Simulation summary

Zn2TiSiO6 (P4/mmm) by rigid-ion Morse (force field) -> volume of the unit cell (Z = 1) 101.4 Å³
NaLiMnI4 (I-4) by PET-OMat-S (machine-learned potential) -> volume of the unit cell 598.4 Å³, number of atoms in the cell 14, volume per atom 42.74 Å³
scandium silver selenide (ScAgSe2) (P-42_1m) by SevenNet-0 (machine-learned potential) -> volume of the unit cell 179.1 Å³, number of formula units Z 2, volume per atom 22.38 Å³
lutetium palladium telluride (LuPdTe) (F-43m) by r²SCAN+rVV10 -> volume of the unit cell (12 atoms) 277.9 Å³, volume per atom 23.16 Å³
ordered InP0.5Sb0.5 (P3m1) by r2SCAN -> volume of the unit cell 485.1 Å³, number of atoms in the cell 16
Ni3Fe (R-3m) by MACE-MPA-0 (machine-learned potential) -> volume of the unit cell (hexagonal axes) 134.1 Å³, number of atoms in the cell 12
CdSnO3 (C2/m) by PBE -> volume of the unit cell (Z = 4) 281.8 Å³, volume per atom 14.09 Å³
sodium lithium lead sulfide (NaLiPb2S3) (Cm) by PBEsol -> volume of the unit cell 357.5 Å³, number of atoms in the cell 14, volume per atom 25.54 Å³
Nb2Au3 (Fmmm) by HSE06 -> volume of the unit cell 346.6 Å³, number of atoms in the cell 20
K-Co-Mg compound KCo2Mg9 (P6/mmm) by MACE-MPA-0 (machine-learned potential) -> volume of the unit cell (12 atoms) 286.1 Å³, volume per atom 23.84 Å³
Y2NS (R-3m) by r2SCAN -> volume of the unit cell (hexagonal axes, Z = 3) 212.6 Å³, volume per atom 17.72 Å³
Ga2Al2NP3 (P3m1) by PBEsol -> volume of the unit cell (Z = 1) 141.4 Å³
Co4Sc3Cr2V3O16 (P21) by r2SCAN -> volume of the unit cell 609.3 Å³, number of atoms in the cell 56, volume per atom 10.88 Å³
aluminum gallium phosphide (AlGaP2) (P-4m2) by GFN1-xTB (tight binding) -> volume of the unit cell 87.69 Å³, number of formula units Z 1
gold indium bismuth antimonide (Au2InBi2Sb) (P-4m2) by HSE06 -> volume of the unit cell (6 atoms) 162.1 Å³
antifluorite Rb2S (Fm-3m) by PBEsol -> volume of the unit cell 446.7 Å³, number of formula units Z 4, volume per atom 37.23 Å³
In8Ga2AsPSb8 (C222) by MACE-MPA-0 (machine-learned potential) -> volume of the unit cell 1324 Å³, number of formula units Z 2, volume per atom 33.09 Å³
alpha-tungsten hemicarbide (P-3m1) by MACE-MPA-0 (machine-learned potential) -> volume of the unit cell 37.89 Å³, number of atoms in the cell 3
ordered Na0.75Li0.25MoO3 (Im-3m) by r2SCAN -> volume of the unit cell 460.4 Å³, number of atoms in the cell 40
Cu-Al compound CuAl (Pm-3m) by LAK -> volume of the unit cell (Z = 1) 26.59 Å³
Li2W(PO4)2 (P2_1/c) by r²SCAN+U -> volume of the unit cell (Z = 2) 305.0 Å³, volume per atom 11.73 Å³
Co-Pd-Ni compound Co2Pd2Ni3 (R3m) by PBEsol -> volume of the unit cell (hexagonal axes, Z = 3) 247.8 Å³, volume per atom 11.80 Å³
Ba-Ni-Zn compound Ba3NiZn2 (Pnma) by r2SCAN -> volume of the unit cell (24 atoms) 846.2 Å³, volume per atom 35.26 Å³
Cs4KRb3Cd8Sb4As4 (P1) by MACE-MPA-0 (machine-learned potential) -> volume of the unit cell 838.3 Å³, number of formula units Z 1
LaFeAl3 (Pm-3m) by MACE-MPA-0 (machine-learned potential) -> volume of the unit cell 94.54 Å³, number of formula units Z 1, volume per atom 18.91 Å³
SrBrCl (P4/nmm) by PBEsol -> volume of the unit cell 164.8 Å³, number of formula units Z 2
CrB-type scandium monosilicide by revPBE -> volume of the unit cell 147.8 Å³, number of formula units Z 4
lanthanum aluminum tungsten oxide (LaAlWO6) (P312) by mBEEF -> volume of the unit cell 115.1 Å³, number of atoms in the cell 9, volume per atom 12.79 Å³
Mg3S2Se (Cm) by PBEsol -> volume of the unit cell (24 atoms) 568.4 Å³, volume per atom 23.68 Å³
SrAg2As2 (I4/mmm) by r2SCAN -> volume of the unit cell (Z = 2) 222.5 Å³
magnesium lead sulfide (MgPb2S3) (Immm) by PET-OMAD-S (machine-learned potential) -> volume of the unit cell 276.4 Å³, number of atoms in the cell 12
SrScIr2Ga2 (P-3m1) by r²SCAN+rVV10 -> volume of the unit cell (6 atoms) 120.3 Å³